{"compound": "Au6In2Sn", "space_group": "#12", "method": "r2SCAN", "ε′(633 nm)": -12, "ε″(633 nm)": 19}
{"compound": "Cu2S4TaTl", "space_group": "#40", "method": "r2SCAN", "largest electronic linear electro-optic coefficient r^el [pm/V]": 2.86}